Computed values

With DFT (PBEsol), we obtain for orthorhombic TiNbO₄ [Cmmm] a cell volume V (Z = 2) of 132.1 Å³ and a volume per atom of 11.01 Å³.

Calculations on cubic Laves phase LaAl2 [Fd-3m] with SCAN yield a cell volume V (Z = 8) of 534.0 Å³.

Calculations on tetragonal ScHfAl [P4/nmm] with HSE06 hybrid DFT yield a cell volume V of 133.4 Å³, a number of atoms in the cell of 6 and a volume per atom of 22.23 Å³.

With PET-OMat-S (machine-learned potential), we obtain for MgPdBN [P4/nmm] a cell volume V of 98.50 Å³ and a number of atoms in the cell of 8.

With rev-vdW-DF2, we obtain for CsCl-type RuZr a cell volume V (Z = 1) of 34.41 Å³ and a volume per atom of 17.21 Å³.

With PET-OMat-S (machine-learned potential), we obtain for Co3Cu3Sn2 [Pmm2] a cell volume V of 108.3 Å³ and a number of atoms in the cell of 8.

With HSE06 hybrid DFT, we obtain for IrNi4 [I4/m] a cell volume V of 119.2 Å³, a number of atoms in the cell of 10 and a volume per atom of 11.92 Å³.

With r2SCAN meta-GGA, we obtain for hexagonal Nb₂Fe₃Pt [P6₃/mmc] a cell volume V of 173.5 Å³ and a number of atoms in the cell of 12.

With MACE-MPA-0+D3(BJ) (machine-learned potential), we obtain for tetragonal barium tetrafluorostannate a cell volume V of 212.4 Å³ and a number of formula units Z of 2.

Calculations on tetragonal NiPdAl [P4/nmm] with r2SCAN meta-GGA yield a cell volume V (Z = 2) of 79.08 Å³.

With AM05, we obtain for orthorhombic PbTaGe₂ [Pmm2] a cell volume V (4 atoms) of 101.8 Å³.

Calculations on cubic silver oxide (Ag₂O) [Fm-3m] with DFT (PBEsol) yield a cell volume V (12 atoms) of 181.3 Å³.

Calculations on cubic HfSb [P2₁3] with PET-OMat-S (machine-learned potential) yield a cell volume V of 178.4 Å³ and a number of atoms in the cell of 8.

Calculations on tetragonal TiNi₃In₂ [P4/mmm] with r2SCAN meta-GGA yield a cell volume V (6 atoms) of 87.30 Å³.

With AM05, we obtain for KZnP [P-6m2] a cell volume V (Z = 1) of 71.79 Å³ and a volume per atom of 23.93 Å³.

With HSE06 hybrid DFT, we obtain for cubic CaAg₂Sn [Fm-3m] a cell volume V (16 atoms) of 349.1 Å³.

With rSCAN, we obtain for tetragonal LaScIr [P4/nmm] a cell volume V (Z = 2) of 143.1 Å³.

Calculations on In3Al3P2Sb4 [P3m1] with HSE06 hybrid DFT yield a cell volume V of 347.3 Å³ and a number of formula units Z of 1.

With rev-vdW-DF2, we obtain for CdSn3O4 [P4mm] a cell volume V of 144.3 Å³ and a number of formula units Z of 1.

Calculations on tetragonal MgZnO₂ [I4₁/amd] with DFT (PBEsol) yield a cell volume V of 152.8 Å³ and a number of formula units Z of 4.

Calculations on orthorhombic Ta₆MoW₄Fe [Imm2] with r2SCAN meta-GGA yield a cell volume V of 392.5 Å³ and a number of atoms in the cell of 24.

Calculations on Rb2La2Ti3O10 [I4/mmm] with r2SCAN+U+rVV10 yield a cell volume V (Z = 2) of 459.7 Å³.

With SevenNet-0 (machine-learned potential), we obtain for monoclinic TaCu₅Au₄ [C2/m] a cell volume V of 301.5 Å³ and a number of formula units Z of 2.

With HSE06 hybrid DFT, we obtain for rhombohedral Be₂Zn₃S₂Te₃ [R3m] a cell volume V (hexagonal axes) of 684.0 Å³ and a number of formula units Z of 3.

Calculations on NdTe [Fm-3m] with r2SCAN+rVV10 yield a cell volume V of 254.8 Å³, a number of formula units Z of 4 and a volume per atom of 31.85 Å³.

Calculations on LaRuIrB2 [F222] with r2SCAN meta-GGA yield a cell volume V of 608.8 Å³ and a number of atoms in the cell of 40.

With r2SCAN+rVV10, we obtain for tetragonal La₂InGe₂ [P4/mbm] a cell volume V (Z = 2) of 261.4 Å³ and a volume per atom of 26.14 Å³.

With r2SCAN meta-GGA, we obtain for monoclinic YHf₂N₃ [C2/m] a cell volume V (24 atoms) of 298.1 Å³.

With PET-OMat-S (machine-learned potential), we obtain for Ga2Al2AsSb3 [P3m1] a cell volume V of 229.3 Å³, a number of atoms in the cell of 8 and a volume per atom of 28.66 Å³.

Calculations on RaSrBr4 [R-3m] with PET-MAD-S 1.6+D3(BJ) (machine-learned potential) yield a cell volume V (hexagonal axes, 18 atoms) of 661.8 Å³.

With r2SCAN meta-GGA, we obtain for monoclinic K₂Mg₂TeO₆ [C2/m] a cell volume V (22 atoms) of 303.8 Å³ and a volume per atom of 13.81 Å³.

With DFT (PBEsol), we obtain for Mn2Pd3Ag4Au2 [C2/m] a cell volume V of 343.2 Å³, a number of atoms in the cell of 22 and a volume per atom of 15.60 Å³.